Calculated properties

In the lab, InSe (phase not stated) shows a formation enthalpy of -28 kcal/mol (298 K). the indium selenide InSe (space group I4/mcm) was studied in a learned potential, on a structure that the potential relaxed and DFT didn't, where its volume by a learned potential, on a structure that it relaxed and DFT didn't equals 26.80 Å³ per atom, its formation energy by a learned potential, on a structure that it relaxed and DFT didn't equals -0.567 eV per atom and its energy above rivals by a learned potential, on a structure that it relaxed and DFT didn't equals 76 meV per atom.

the nickel scandium telluride NiScTe (space group F-43m) was studied in a learned potential, on a structure that the potential relaxed and DFT didn't, where its volume by a learned potential, on a structure that it relaxed and DFT didn't equals 18.60 Å³ per atom, its formation energy by a learned potential, on a structure that it relaxed and DFT didn't equals -0.750 eV per atom and its energy above rivals by a learned potential, on a structure that it relaxed and DFT didn't equals 232 meV per atom.

Within a learned potential, on a structure that the potential relaxed and DFT didn't, NdIrTl intermetallic (space group P-62m) is found to have a volume by a learned potential, on a structure that it relaxed and DFT didn't of 22.11 Å³ per atom, a formation energy by a learned potential, on a structure that it relaxed and DFT didn't of -0.543 eV per atom and an energy above rivals by a learned potential, on a structure that it relaxed and DFT didn't of 81 meV per atom.